Calculated properties

## Ba$_{2}$Pt$_{6}$SnB in No. 166
r²SCAN results
remark: metallic, and in good metals electrons carry most of the heat
bulk over shear modulus: 3.55
longitudinal sound speed: 3.53 km/s
transverse sound speed: 1.60 km/s
mean sound speed: 1.80 km/s
Debye temperature: 196 K
minimum lattice thermal conductivity: 0.50 W/(m K)

## Sc8C3OS4 in R-3m
r²SCAN results
density: 3.76 g/cm³
energy above competing phases: 19 meV/atom
cohesive energy: 6.21 eV/atom
states at Fermi level: 0.24 per eV per atom

## MgAg$_{2}$SiTe$_{4}$ in No. 121, biaxially strained by -1% in the (100) plane
r²SCAN results
lowest optical phonon at the zone centre (negative if imaginary): 32.62 cm⁻¹

## Sr2La6Cu7FeO20 in Pm
r2SCAN+U results
bulk over shear modulus: 2.28
longitudinal sound speed: 5.88 km/s
transverse sound speed: 3.09 km/s
mean sound speed: 3.46 km/s
Debye temperature: 444 K
minimum lattice thermal conductivity: 1.2 W/(m K)

## zinc-blende GaAs in F-43m, interstitial W
r2SCAN with HSE06 band edges results
unpaired electrons (charge +2): 2
unpaired electrons (charge +1): 1
unpaired electrons (charge 0): 0.00

## La$_{4}$SiTeSe$_{2}$ in No. 10
r2SCAN+rVV10 results
mean interband ε2 from 800 to 2500 nm: 5.9

## DyGa2 in P6/mmm
r²SCAN results
bulk modulus: 84 GPa

## MgV$_{2}$O$_{4}$ in No. 88
r2SCAN+U results
electrons per atom (filled shells, V 3d): 3.1
band centre from the valence band top (filled shells, V 3d): -2.37 eV
electrons per atom (filled shells, O 2p): 5.2
band centre from the valence band top (filled shells, O 2p): -4.39 eV

## ZrAu$_{2}$ in No. 139, (100)-oriented surface, t$_{film}$ = 7.1 Å
HISS results
remark: doubtful: it includes the strain energy of another functional's geometry
surface energy: 1.98 J/m²

## Ti$_{8}$ON$_{7}$ in No. 225, neutral V$_{N}$ center, 24d site (0, 0.25, 0.25), N-rich conditions
r²SCAN results
formation energy: 3.20 eV

## NaCuNpBr$_{6}$ in No. 163
r2SCAN+U+rVV10 results
magnetisation: 0.13 T

## Mg$_{2}$HfZrN$_{4}$ in No. 10, (010) biaxial strain, ε$_{∥}$ = +3.6%, ε$_{⊥}$ = 0
r²SCAN results
energy relative to the unstrained cell: 40.27 meV/atom
mean in-plane stress, positive in tension: 14.95 GPa